Simulation summary

When orthorhombic Zn2Rh3Nb (Cmmm, no. 65) is calculated with r²SCAN, the states at the Fermi level is 0.29 per eV per atom.
We ran r²SCAN on cubic SnAgLaCa (F-43m, no. 216) and found that its states at the Fermi level is 0.33 per eV per atom.
When orthorhombic AuPd4 (Immm, no. 71) is calculated with r²SCAN, the states at the Fermi level is 1.26 per eV per atom.
We ran r²SCAN on Ru2ZnGa2 (P4/mbm) and found that its states at the Fermi level is 0.11 per eV per atom.
When orthorhombic AlAg3Ca4 (Pmm2, no. 25) is calculated with r²SCAN, the states at the Fermi level is 0.65 per eV per atom.
When tetragonal Sn3Pd4Sr2Ge (P-4m2, no. 115) is calculated with r²SCAN, the states at the Fermi level is 0.49 per eV per atom.
We ran r²SCAN on monoclinic Sn4Pt2Sr3 (C2/m, no. 12) and found that its states at the Fermi level is 0.25 per eV per atom.
When hexagonal IrRu (P-6m2, no. 187) is calculated with r²SCAN, the states at the Fermi level is 0.88 per eV per atom.
We ran r²SCAN on orthorhombic Zn5NiLa2 (Cmcm, no. 63) and found that its states at the Fermi level is 0.62 per eV per atom.
We ran r²SCAN on monoclinic Mo3V6Nb (P2_1/m, no. 11) and found that its states at the Fermi level is 0.99 per eV per atom.
We ran r²SCAN on monoclinic Ag4Mg2Ca3 (C2/m, no. 12) and found that its states at the Fermi level is 0.51 per eV per atom.
We ran r²SCAN+rVV10 on CoRhTe4 (P2/m) and found that its states at the Fermi level is 0.49 per eV per atom.
When Y2NiRu3 (R-3m) is calculated with r²SCAN, the states at the Fermi level is 0.49 per eV per atom.
When tetragonal AuPdYSi2 (I-4m2, no. 119) is calculated with r²SCAN, the states at the Fermi level is 0.29 per eV per atom.
We ran r²SCAN on trigonal Ga2Au2MgY (P-3m1, no. 164) and found that its states at the Fermi level is 0.44 per eV per atom.
When tetragonal Al2Cu4Pa (I4/mmm, no. 139) is calculated with r²SCAN, the states at the Fermi level is 0.51 per eV per atom.
When orthorhombic Mn3Cr3B4 (Amm2, no. 38) is calculated with r²SCAN, the states at the Fermi level is 0.36 per eV per atom.
We ran r²SCAN on tetragonal Ni12Ti (I4/mmm, no. 139) and found that its states at the Fermi level is 1.26 per eV per atom.
We ran r²SCAN on hexagonal Zn3Fe (P6_3/mmc, no. 194) and found that its states at the Fermi level is 0.31 per eV per atom.
When tetragonal InRh4Mg2Sc (P4/mmm, no. 123) is calculated with r²SCAN, the states at the Fermi level is 0.36 per eV per atom.
We ran r²SCAN on La4CuIn12 (Im-3m) and found that its states at the Fermi level is 0.42 per eV per atom.
We ran r²SCAN on TiMoGe4 (C2/m) and found that its states at the Fermi level is 0.33 per eV per atom.
We ran r²SCAN on tetragonal CuPt4Y2Si3 (P-4m2, no. 115) and found that its states at the Fermi level is 0.42 per eV per atom.
We ran r²SCAN on Pd12Au3Sn (P4/mmm) and found that its states at the Fermi level is 0.94 per eV per atom.